When UIr3B2 (space group P6/mmm, hexagonal) is calculated with r2SCAN, the formation enthalpy is -0.61 eV/atom.